{"compound": "Hf4CoAg", "space_group": "P4/mmm, #123", "system": "(1 1 0) surface plane, 6.7 Å thick", "method": "HSE06", "calculated band-gap energy [eV]": 0.00}
{"compound": "Ti20Si12C", "space_group": "P2/m, #10", "method": "r2SCAN", "second-order elastic constant C46 [GPa]": 6.0}
{"compound": "NaFe2Mo3O12", "space_group": "P-1, #2", "method": "r2SCAN+U", "shear modulus [GPa]": 21.7, "Young modulus [GPa]": 56.0, "Poisson's ratio": 0.29, "mass density [g cm⁻³]": 3.92, "modulus of hydrostatic compression [GPa]": 37.6, "AU": 3.0}
{"compound": "Nb2NiOsSn2", "space_group": "I-42d", "method": "r2SCAN", "average partial charge on niobium by Bader partitioning [e]": 1.22, "average partial charge on nickel by Bader partitioning [e]": -1.01, "average partial charge on osmium by Bader partitioning [e]": -1.58, "average partial charge on tin by Bader partitioning [e]": 0.07}
{"compound": "Sc2VTe5", "space_group": "C2/c", "method": "r2SCAN+rVV10", "largest local moment [Bohr magnetons]": 2.60, "μ0M [T]": 0.00, "energy of the lowest non-ferromagnetic order relative to the ferromagnetic state [meV per magnetic atom]": -3}
{"compound": "W15Mo16Fe", "space_group": "F-43m, #216", "method": "PBEsol", "E_f [eV atom⁻¹]": 0.02}
{"compound": "CuCd2GaS4", "space_group": "Cm, #8", "system": "(1 1 -2) surface plane", "method": "r2SCAN", "E_surf [J m-2]": 0.33}
{"compound": "Ta2Ni2Ru", "space_group": "P4/mbm, #127", "method": "r2SCAN", "resistivity × MFP, worst axis [×10⁻¹⁶ Ω m²]": 18.4}
{"compound": "Ag6CdGa", "space_group": "P4/mmm", "method": "PET-MAD-S 1.6 (machine-learned potential)", "GH [GPa]": 21.45, "modulus of elasticity (Hill average) [GPa]": 58.97, "elastic stiffness constant C11 [GPa]": 92.88, "elastic stiffness constant C12 [GPa]": 71.10, "elastic stiffness constant C13 [GPa]": 71.76, "elastic stiffness constant C33 [GPa]": 92.63}
{"compound": "Hf4AlC2N", "space_group": "P63/mmc, #194", "method": "r2SCAN", "ε′(633 nm)": 7.6, "imaginary part of the dielectric function at 633 nm": 19}
{"compound": "calcium orthotellurate", "space_group": "R-3, #148", "system": "at a temperature of 300 K", "method": "r2SCAN", "cutoff frequency for 50% of the phonon heat transport [cm⁻¹]": 62, "cutoff frequency for 90% of the phonon heat transport [cm⁻¹]": 237}
{"compound": "TiNbInC", "space_group": "P-6m2, #187", "method": "r2SCAN", "L* (CIELAB colour)": 75, "CIE a*": -3, "CIELAB b* (+ yellow, − blue)": -1, "colour coordinate C* (CIELAB)": 3}
{"compound": "NaLiFe2Si4O12", "space_group": "C2, #5", "method": "r2SCAN+U", "energy offset ΔE to the next same-spin valence band [eV]": 0.02}
{"compound": "CaCoF4", "space_group": "Cmmm", "method": "r2SCAN+U", "energy offset ΔE to the next same-spin valence band [eV]": 0.13}
{"compound": "Al2SiO4F2", "space_group": "Pnma, #62", "system": "at a temperature of 600 K", "method": "r2SCAN", "phononic part of the thermal conductivity for heat flow along the crystallographic a axis [W/mK]": 12, "b-direction phonon thermal conductivity kph [W/mK]": 10, "lattice thermal conductivity κl in the c direction [W/mK]": 11}
{"compound": "Hg0.1875Cd0.8125S0.75Te0.25/In0.0625Al0.1875Ga0.75Sb heterojunction, (110) orientation, at the in-plane lattice constant of GaSb", "method": "HSE06 with spin–orbit coupling", "VBM of Hg0.1875Cd0.8125S0.75Te0.25 relative to In0.0625Al0.1875Ga0.75Sb [eV]": -1.286, "calculated band gap Eg of Hg0.1875Cd0.8125S0.75Te0.25 [eV]": 1.065, "calculated band gap Eg of In0.0625Al0.1875Ga0.75Sb [eV]": 0.765}